Calculated properties

## V$_2$SiO$_7$ (space group P6$_3$/m)
r²SCAN results
bulk modulus: 41 GPa

## La-Ni-Ga compound La$_3$Ni$_4$Ga$_2$ (space group C2/m)
r²SCAN results
bulk modulus: 85 GPa

## Sr-In-Al compound Sr$_2$InAl$_3$ (space group Cm)
r²SCAN results
bulk modulus: 46 GPa

## CoBO3 (space group Pbca)
r²SCAN results
bulk modulus: 270 GPa